DFT results

Ca₂MgBiSb [No. 36] was studied in HSE06 with spin–orbit coupling, where its σ_a/τ (undoped, 300 K) equals 0.0013 ×10¹⁸ per Ω m s, its σ_a/τ (undoped, 600 K) equals 0.12 ×10¹⁸ per Ω m s, its σ_a/τ (undoped, 900 K) equals 0.70 ×10¹⁸ per Ω m s, its σ_b/τ (undoped, 300 K) equals 0.00069 ×10¹⁸ per Ω m s, its σ_b/τ (undoped, 600 K) equals 0.053 ×10¹⁸ per Ω m s and its σ_b/τ (undoped, 900 K) equals 0.30 ×10¹⁸ per Ω m s.
SbS₂ [No. 12] was studied in r2SCAN with spin–orbit coupling, where its undoped electrical conductivity over relaxation time at 600 K equals 3.5e-05 ×10¹⁸ per Ω m s and its undoped electrical conductivity over relaxation time at 900 K equals 0.0042 ×10¹⁸ per Ω m s.
Within r2SCAN with spin–orbit coupling, delafossite CuTaN₂ (remark: The undoped crystal's own electrons and holes change the coefficient by 10 μV/K or more up to 10¹⁸ per cm³ at 600 K and up to 10¹⁹ at 900 K, and the second set's often at heavier doping and lower temperature too. Those values hang on the gap, and on giving electrons and holes the same relaxation time. r2SCAN usually makes a gap too narrow. HSE06 gives these bands a gap of 1.45 eV) is found to have an undoped electrical conductivity over relaxation time at 600 K of 0.010 ×10¹⁸ per Ω m s and an undoped electrical conductivity over relaxation time at 900 K of 0.20 ×10¹⁸ per Ω m s.
SrHg₂Sn₂ [No. 12] was studied in r2SCAN with spin–orbit coupling (remark: The undoped crystal's own electrons and holes change the coefficient by 10 μV/K or more up to 10²¹ per cm³ at 300 K, up to 10²¹ at 600 K and up to 10²¹ at 900 K, and the second set's often at heavier doping and lower temperature too. Those values, of which some even have their sign reversed, hang on the overlap, and on giving electrons and holes the same relaxation time. r2SCAN can close a real gap), where its undoped electrical conductivity over relaxation time at 300 K equals 140 ×10¹⁸ per Ω m s, its undoped electrical conductivity over relaxation time at 600 K equals 140 ×10¹⁸ per Ω m s and its undoped electrical conductivity over relaxation time at 900 K equals 140 ×10¹⁸ per Ω m s.
Within HSE06 with spin–orbit coupling, WTe₂ [No. 160] is found to have an undoped electrical conductivity over relaxation time at 600 K of 0.00094 ×10¹⁸ per Ω m s and an undoped electrical conductivity over relaxation time at 900 K of 0.037 ×10¹⁸ per Ω m s.
Within r2SCAN with spin–orbit coupling, PdSO4 [C2/c] (remark: The undoped crystal's own electrons and holes change the coefficient by 10 μV/K or more up to 10¹⁸ per cm³ at 900 K, and the second set's often at heavier doping and lower temperature too. Those values hang on the gap, and on giving electrons and holes the same relaxation time. r2SCAN usually makes a gap too narrow. HSE06 gives these bands a gap of 3.15 eV; The holes are so heavy that they may hop rather than move in bands, which the calculation assumes) is found to have an undoped electrical conductivity over relaxation time at 900 K of 0.0014 ×10¹⁸ per Ω m s.
stannite Cu₂CdSnTe₄ was studied in r2SCAN with spin–orbit coupling (remark: The undoped crystal's own electrons and holes change the coefficient by 10 μV/K or more up to 10¹⁹ per cm³ at 300 K, up to 10²⁰ at 600 K and up to 10²⁰ at 900 K, and the second set's often at heavier doping and lower temperature too. Those values, of which some even have their sign reversed, hang on the gap, and on giving electrons and holes the same relaxation time. r2SCAN usually makes a gap too narrow. HSE06 gives these bands a gap of 0.51 eV), where its σ_a/τ (undoped, 300 K) equals 0.48 ×10¹⁸ per Ω m s, its σ_a/τ (undoped, 600 K) equals 2.1 ×10¹⁸ per Ω m s, its σ_a/τ (undoped, 900 K) equals 4.6 ×10¹⁸ per Ω m s, its ratio of c-axis electrical conductivity to relaxation time at 300 K without doping equals 0.49 ×10¹⁸ per Ω m s, its ratio of c-axis electrical conductivity to relaxation time at 600 K without doping equals 2.1 ×10¹⁸ per Ω m s and its ratio of c-axis electrical conductivity to relaxation time at 900 K without doping equals 4.2 ×10¹⁸ per Ω m s.
In₅S₅Br [No. 31] was studied in r2SCAN with spin–orbit coupling, where its undoped electrical conductivity over relaxation time at 900 K equals 0.0019 ×10¹⁸ per Ω m s.
Within r2SCAN with spin–orbit coupling, Cu₂CdSnTe₃S [No. 8] (remark: The undoped crystal's own electrons and holes change the coefficient by 10 μV/K or more up to 10¹⁸ per cm³ at 300 K, up to 10¹⁹ at 600 K and up to 10²⁰ at 900 K, and the second set's often at heavier doping and lower temperature too. Those values, of which some even have their sign reversed, hang on the gap, and on giving electrons and holes the same relaxation time. r2SCAN usually makes a gap too narrow. HSE06 gives these bands a gap of 0.62 eV) is found to have an undoped electrical conductivity over relaxation time at 300 K of 0.098 ×10¹⁸ per Ω m s, an undoped electrical conductivity over relaxation time at 600 K of 0.91 ×10¹⁸ per Ω m s and an undoped electrical conductivity over relaxation time at 900 K of 2.5 ×10¹⁸ per Ω m s.
Ba7Bi4O [C2/m] was studied in r2SCAN with spin–orbit coupling (remark: The undoped crystal's own electrons and holes change the coefficient by 10 μV/K or more up to 10¹⁸ per cm³ at 600 K and up to 10¹⁹ at 900 K, and the second set's often at heavier doping and lower temperature too. Those values, of which some even have their sign reversed, hang on the gap, and on giving electrons and holes the same relaxation time. r2SCAN usually makes a gap too narrow. HSE06 gives these bands a gap of 1.09 eV), where its intrinsic σ/τ along the most conductive axis at 600 K equals 0.0016 ×10¹⁸ per Ω m s, its intrinsic σ/τ along the most conductive axis at 900 K equals 0.048 ×10¹⁸ per Ω m s, its undoped electrical conductivity over relaxation time along the second principal axis at 600 K equals 0.00074 ×10¹⁸ per Ω m s, its undoped electrical conductivity over relaxation time along the second principal axis at 900 K equals 0.023 ×10¹⁸ per Ω m s, its undoped σ/τ along the least conducting axis at 600 K equals 0.00063 ×10¹⁸ per Ω m s and its undoped σ/τ along the least conducting axis at 900 K equals 0.021 ×10¹⁸ per Ω m s.
SnGe2Si [I-42d] was studied in HSE06 with spin–orbit coupling, where its undoped electrical conductivity over relaxation time at 600 K equals 0.0011 ×10¹⁸ per Ω m s and its undoped electrical conductivity over relaxation time at 900 K equals 0.044 ×10¹⁸ per Ω m s.
Within r2SCAN with spin–orbit coupling, half-Heusler NbRuSb [F-43m] (remark: The undoped crystal's own electrons and holes change the coefficient by 10 μV/K or more up to 10¹⁸ per cm³ at 600 K and up to 10¹⁹ at 900 K, and the second set's often at heavier doping and lower temperature too. Those values, of which some even have their sign reversed, hang on the gap, and on giving electrons and holes the same relaxation time. HSE06 gives these bands a gap of 1.00 eV) is found to have an undoped electrical conductivity over relaxation time at 300 K of 9.3e-05 ×10¹⁸ per Ω m s, an undoped electrical conductivity over relaxation time at 600 K of 0.059 ×10¹⁸ per Ω m s and an undoped electrical conductivity over relaxation time at 900 K of 0.65 ×10¹⁸ per Ω m s.